DFT results

Task: estimate the derived from AMSET without the carriers' screening of phonons (r2SCAN's bands fitted to HSE06's, with spin-orbit coupling), and from the phonons' Boltzmann equation (r2SCAN) result for SrBiO3 (R3).
Answer: n-type zT_max at 900 K with κ_lat extrapolated from 300 K 0.0339